{"formula": "Mo1 Se4 Sr1", "sg": "I41/amd, No. 141", "xc": "PET-OMAD-S (machine-learned potential)", "unit cell volume [Å³]": 763.2, "number of atoms in the cell": 24}
{"formula": "geikielite (MgTiO3)", "sg": "R-3", "xc": "r²SCAN+rVV10", "unit cell volume (hexagonal axes, Z = 6) [Å³]": 304.8}
{"formula": "K2 La1 S1 Sb1 Te3", "sg": "Pm, No. 6", "xc": "DFT-HSE06", "unit cell volume (8 atoms) [Å³]": 285.0}
{"formula": "Li5Pd4Pt", "sg": "P-6m2", "xc": "DFT-r2SCAN", "unit cell volume [Å³]": 136.7, "number of atoms in the cell": 10, "volume per atom [Å³]": 13.67}
{"formula": "Hf4 Ru5 Y1", "sg": "P4/mmm, No. 123", "xc": "DFT-r2SCAN", "cell volume V [Å³]": 173.9, "number of atoms in the cell": 10, "volume per atom [Å³]": 17.39}
{"formula": "Ba2 La1 Mo1 O6", "sg": "P21/c, No. 14", "xc": "r²SCAN+U", "unit-cell volume (Z = 2) [Å³]": 320.0}
{"formula": "Eu3Ga5", "sg": "Cmcm", "xc": "DFT-r2SCAN", "cell volume V [Å³]": 744.6, "number of formula units Z": 4}
{"formula": "Ba2 O8 Sr1 V2", "sg": "R-3m, No. 166", "xc": "DFT-PBEsol", "cell volume V (hexagonal axes, 39 atoms) [Å³]": 586.4, "volume per atom [Å³]": 15.04}